I-42d CuGaS2(110) on I-42d CuAlS2(110) | r²SCAN+rVV10 with HSE06 band edges | valence offset (film less substrate) 0.313 eV | conduction offset (film less substrate) -0.639 eV
Cs3KTe2 in P-4m2 | DFT-HSE06 | calculated least direct gap 2.65 eV | calculated band gap with spin-orbit coupling 2.41 eV | calculated least direct gap with spin-orbit coupling 2.47 eV
ScIn(BO3)2 in R-3, (01-12)-oriented surface, outermost layer half a layer of B2O2, subsurface 2 O | DFT-r2SCAN | filled surface states above valence top 0.24 eV | empty surface states below conduction bottom 0.84 eV | tensile surface stress averaged over directions 1.1 N/m
L12 Mn3Sb | DFT-PBEsol | resistivity at 300 K 33.0 μΩ cm
LaAu2GaAl in P4/nmm | DFT-r2SCAN | colour CIELAB (L*) 78 | colour CIELAB (a*) -4 | colour CIELAB (b*) 3 | colour CIELAB (C*) 5
Zr2V3Mo in R-3m | DFT-r2SCAN | plasma frequency 3.71 eV | rms Fermi velocity 2.70 ×10⁵ m/s | resistivity times mean free path 10.2 ×10⁻¹⁶ Ω m² | lowest plasma frequency 3.57 eV | highest plasma frequency 3.96 eV | resistivity times mean free path along best axis 8.59 ×10⁻¹⁶ Ω m²
Ag2HgGeTe2S2 in C2, Te vacancy, in the growth that favours it most | r²SCAN+rVV10 with HSE06 band edges | formation energy with Fermi level in mid gap 1.36 eV
Te3S in P3_121, (10-10)-oriented surface | r²SCAN+rVV10 | surface energy 0.22 J/m²
Na6TiBr8 in R-3m | r²SCAN+U+rVV10 shifted to the HSE06 gap | onset of direct absorption at 10 per μm 5.88 eV | direct absorption at 589 nm 0.00 per μm | efficiency of an ideal solar cell 0.5 μm thick by direct absorption 0.5 %
C15H12BrNO2S in P-1 | r²SCAN+rVV10 | mean Bader basin volume (C) 9.1 Å³ | mean Bader basin volume (H) 6.7 Å³ | mean Bader basin volume (O) 16.1 Å³ | mean Bader basin volume (N) 17.2 Å³ | mean Bader basin volume (S) 26.6 Å³ | mean Bader basin volume (Br) 35.6 Å³
CaPb4Te5 in I4/mmm | r²SCAN+rVV10 shifted to the HSE06 gap | refractive index at long wavelengths 4.19 | electronic permittivity 17.5 | refractive index at 589 nm 6.80 | birefringence at long wavelengths 0.319 | birefringence at 589 nm 1.145 | onset of direct absorption at 1 per μm 1.50 eV
C10H26O6P2Sn in P-1, p-type conduction | HSE06+SOC (remark: The holes are so heavy that they may hop rather than move in bands, which the calculation assumes) | Seebeck coefficient at 600 K (doping 1e+18 per cm³) 740 μV/K | Seebeck coefficient at 600 K (doping 1e+19 per cm³) 542 μV/K | Seebeck coefficient at 600 K (doping 1e+20 per cm³) 344 μV/K | Seebeck coefficient at 600 K (doping 1e+21 per cm³) 145 μV/K
ordered Mg1.5Zn0.5Au in P-3m1 | r²SCAN, from the optical spectrum | plasma energy of the free electrons 8.06 eV
Zr2Ti2Mn3Rh in P4/mmm, 4/4 superlattice | DFT (LDA) | density of states within about 0.4 eV of the Fermi level 1.127 states/eV per atom | spin polarisation near the Fermi level -30.26 %
Fr2Sn(NH2)6 in P-3, 119Sn Mössbauer spectroscopy | DFT-r2SCAN | isomer shift against CaSnO3 or SnO2 (Sn) 0.41 mm/s | quadrupole splitting (Sn) 0.13 mm/s | field gradient Vzz (Sn) -1.55 ×10²¹ V/m² | field gradient's asymmetry (Sn) 0.00
ZrNi3Si2 in C2/m | DFT-r2SCAN | lattice constant a 14.91 Å | lattice constant b 3.676 Å | lattice constant c 8.989 Å | density 6.895 g/cm³ | mean distance to the nearest neighbour 2.327 Å | β of the conventional cell 108.4 °
Zr4NbC5 in I4/mmm | DFT-r2SCAN | lattice constant a 3.300 Å | lattice constant c 23.27 Å
C15H17ClN2 in P-1 | r²SCAN+rVV10 | electrons per atom (filled shells, Cl 3p) 5.1 | band centre from the valence band top (filled shells, Cl 3p) -3.29 eV
Cs2Pa2PuTe6 in C2/m | r²SCAN+rVV10 | electrons per atom (filled shells, Cs 5p) 6.0 | band centre from the Fermi level (filled shells, Cs 5p) -9.98 eV | electrons per atom (filled shells, Pa 6d) 2.4 | electrons per atom (filled shells, Pa 5f) 1.8 | band centre from the Fermi level (filled shells, Pa 5f) -1.11 eV | electrons per atom (filled shells, Pu 6d) 1.8
Li12As2BiP in Imm2, uniaxial strain ε = -3.6% along [010] | AK13 | mean electron mass 0.36 electron masses
ordered Hg0.2Cd0.8Se0.2Te0.8 in R3m | DFT-r2SCAN | lowest optical phonon at the zone centre (negative if imaginary) 17.84 cm⁻¹
CsBBr4 in Cmcm | r²SCAN+rVV10 | quadrupole coupling size (B) 0.0078 MHz | highest NQR line (B) 0.0043 MHz
FrFe(SO4)2 in P-3 | r²SCAN+U shifted to the HSE06 gap | onset of direct absorption at 1 per μm 3.82 eV | calculated onset above band gap 0.10 eV | onset of direct absorption at 10 per μm 3.90 eV | direct absorption at 589 nm 0.00 per μm | efficiency of an ideal solar cell 0.5 μm thick by direct absorption 0.3 %
Ca2Sc2Sb2P in I4/mmm, (100) surface, 12.1 Å film | DFT-HSE06 | work function 3.19 eV